{"compound": "TaMo5", "space_group": "P-3m1", "method": "EAM (force field)", "conventional cell volume [Å³]": 95.61, "number of formula units Z": 1, "volume per atom [Å³]": 15.94}
{"compound": "Ra4Zr3O10", "space_group": "I4/mmm", "method": "r²SCAN", "conventional cell volume [Å³]": 557.3, "number of formula units Z": 2}
{"compound": "VFeSb", "space_group": "F-43m", "method": "LDA", "conventional cell volume (12 atoms) [Å³]": 184.9}
{"compound": "BaRh2Ga", "space_group": "R-3m", "method": "GGA-PBEsol", "conventional cell volume (hexagonal axes, 12 atoms) [Å³]": 277.7, "volume per atom [Å³]": 23.15}
{"compound": "monoclinic calcium acetylide-II", "method": "r²SCAN", "conventional cell volume (12 atoms) [Å³]": 193.0}
{"compound": "Zr4ZnInN2", "space_group": "P-6m2", "method": "LDA", "conventional cell volume [Å³]": 129.1, "number of formula units Z": 1}
{"compound": "LaSnI", "space_group": "I4/mmm", "method": "r2SCAN+rVV10", "conventional cell volume [Å³]": 385.8, "number of atoms in the cell": 12}
{"compound": "ScInSe2", "space_group": "R3m", "method": "SevenNet-0 (machine-learned potential)", "conventional cell volume (hexagonal axes, 12 atoms) [Å³]": 315.5}
{"compound": "Mg2AsI", "space_group": "R-3m", "method": "r²SCAN", "conventional cell volume (hexagonal axes, 24 atoms) [Å³]": 648.5, "volume per atom [Å³]": 27.02}
{"compound": "RhPt5", "space_group": "P4/mmm", "method": "r²SCAN", "conventional cell volume (6 atoms) [Å³]": 90.43}
{"compound": "Sc2O3 (scandium(III) oxide)", "space_group": "C2/m", "method": "r²SCAN", "conventional cell volume [Å³]": 242.7, "number of atoms in the cell": 20}
{"compound": "CoTiN2", "space_group": "P3m1", "method": "PET-OMat-S (machine-learned potential)", "conventional cell volume [Å³]": 39.60, "number of atoms in the cell": 4}
{"compound": "La2NiPtBi2", "space_group": "P-4m2", "method": "HISS+SOC", "conventional cell volume [Å³]": 157.0, "number of atoms in the cell": 6}
{"compound": "YInN2", "space_group": "P4/mmm", "method": "WC", "conventional cell volume [Å³]": 54.60, "number of formula units Z": 1, "volume per atom [Å³]": 13.65}
{"compound": "xenotime yttrium orthophosphate", "method": "HSE06", "conventional cell volume [Å³]": 287.0, "number of atoms in the cell": 24}
{"compound": "PdBrCl", "space_group": "P-1", "method": "rev-vdW-DF2", "conventional cell volume [Å³]": 152.3, "number of formula units Z": 2}
{"compound": "Ti2AlC MAX phase", "space_group": "P63/mmc", "method": "PET-MAD-S 1.6 (machine-learned potential)", "conventional cell volume [Å³]": 111.1, "number of atoms in the cell": 8, "volume per atom [Å³]": 13.89}
{"compound": "K2TaNbO6", "space_group": "Fm-3m", "method": "GGA-PBEsol", "conventional cell volume [Å³]": 507.5, "number of formula units Z": 4, "volume per atom [Å³]": 12.69}
{"compound": "Mg4GaSn5", "space_group": "P4/mmm", "method": "r²SCAN", "conventional cell volume [Å³]": 234.2, "number of atoms in the cell": 10}
{"compound": "Ni2P", "space_group": "P-62m", "method": "MACE-MPA-0 (a learned potential that was trained on PBE), at its own relaxed structure and not DFT's", "conventional cell volume (Z = 3) [Å³]": 99.90}
{"compound": "ZrTi15S32", "space_group": "R-3m", "method": "r2SCANh", "conventional cell volume (hexagonal axes, 144 atoms) [Å³]": 2871}
{"compound": "Hf2Au", "space_group": "I4/mmm", "method": "AM05", "conventional cell volume [Å³]": 118.5, "number of formula units Z": 2}
{"compound": "Sc4TiTa3N8", "space_group": "R-3m", "method": "r²SCAN", "conventional cell volume (hexagonal axes) [Å³]": 514.1, "number of atoms in the cell": 48}
{"compound": "Sn3GeO8", "space_group": "P3221", "method": "HSE06", "conventional cell volume [Å³]": 614.5, "number of atoms in the cell": 36}